DFT results

With r²SCAN+rVV10, we obtain for KAl3SnP4 in P3m1 a lattice thermal conductivity along the a axis at room temperature from the Boltzmann transport equation with r2SCAN of 15.70 W/m-K, a b-axis lattice thermal conductivity at room temperature from the Boltzmann transport equation with r2SCAN of 15.70 W/m-K, a c-axis κ_lat at room temperature from first-principles Boltzmann transport (r²SCAN) of 1.53 W/m-K, a phonon mean free path at 50% cumulative lattice thermal conductivity at room temperature (BTE, r2SCAN) of 32.0 nm, an isotropic average of the lattice thermal conductivity tensor at room temperature without isotopic disorder (phonon Boltzmann equation, r2SCAN meta-GGA) of 11.25 W/m-K and a four-phonon scattering fraction for heat-carrying modes at room temperature from the Boltzmann transport equation with r2SCAN of 9.3 %.